tetragonal LaScCo4B4 (P4/mmm, No. 123) / r2SCAN / ε_2 at 3 eV excluding the intraband (Drude) term: 13 / ε_2 at 5 eV excluding the intraband (Drude) term: 8.1
ordered MoSe0.5Te1.5, neutral Te vacancy (V_Te) (site 1 of 3) in a sheet, 36-atom cell, from the pure elements / PBEsol / defect formation energy: 2.42 eV
trigonal LaHfPd2Ga2 (P-3m1, No. 164) / PBEsol+DMFT / maximum long-time d-shell magnetic moment in the paramagnetic phase: 0.015 μ_B / maximum instantaneous local moment of a d shell: 0.803 μ_B / mass enhancement factor: 1.008
rhombohedral YMgAg4Al2 (R-3m, No. 166) / r2SCAN / enthalpy of formation: -0.22 eV/atom
triclinic C9H10ClNO5S (P-1, No. 2) / r2SCAN+rVV10 shifted to the HSE06 gap / long-wavelength refractive index: 1.77 / high-frequency dielectric constant: 3.12 / refractive index at a wavelength of 589 nm: 1.82 / birefringence Δn at long wavelengths: 0.375 / optical anisotropy Δn (589 nm): 0.427 / constringence: 18
barium monosilicide deposited on silicon(100), with interfacial B / r2SCAN / interfacial energy σ: 0.54 J/m^2
trivanadium silicide deposited on O-terminated diamond(111) / r2SCAN / interfacial energy σ: -4.51 J/m^2
orthorhombic CsLiCeO3 (Cmcm, No. 63) / r2SCAN / energy above the convex hull: 0.0 meV atom⁻¹ / cohesive energy (E_coh): 5.18 eV/atom / mass per unit volume: 5.17 g/cm3
SiGe(110)/gallium phosphide (110) stack / HSE06 (remark: not checked against measurements) / valence band offset of SiGe with respect to GaP: 0.90 eV
hexagonal cobalt(10-11) on a Si2CN4(100) substrate / r2SCAN+rVV10 (remark: this method failed a lab check: work of separation) / ideal work of separation: 1.82 J/m^2
tetragonal Li8N2Se (I4_1md, No. 109), N vacancy (V_N), in the growth that favours it most / r2SCAN with HSE06 band edges / E_form (E_F at midgap): 0.79 eV
tetragonal BaAgInBi2 (I-4m2, No. 119) / r2SCAN+rVV10 / Ba 5d partial density of states at the Fermi level per eV per Ba atom: 0.11 / Ag 4d partial density of states at the Fermi level per eV per Ag atom: 0.009 / In 5s partial density of states at the Fermi level per eV per In atom: 0.048 / In 5p partial density of states at the Fermi level per eV per In atom: 0.040 / Bi 6s partial density of states at the Fermi level per eV per Bi atom: 0.009 / Bi 6p partial density of states at the Fermi level per eV per Bi atom: 0.082
tetragonal ordered Mg0.75Zn0.25Au (P4/mmm, No. 123) / r2SCAN / ε_1 at 633 nm: -31 / imaginary permittivity ε″ at 633 nm: 16
tetragonal CrTiNbO6 (P4_2nm, No. 102) / r2SCAN+U / enthalpy of formation: -2.93 eV/atom
orthorhombic NbWB3 (Cmcm, No. 63), (131) surface plane, outermost layer B, subsurface B and W / r2SCAN / outward shift δz of outer B atoms with respect to mid-slab: -0.06 Å
trigonal NaTlReCl6 (P-31c, No. 163) / r2SCAN+rVV10 / electron density-of-states effective mass: 6.3 mₑ / N_c at 300 K: 4e+20 per cm³ / energy separation to the next conduction band of the same spin: 0.00 eV / hole effective mass: 3.8 mₑ / effective hole mass for density of states calculations: 4.4 mₑ / effective valence band density of states (300 K): 2.3e+20 per cm³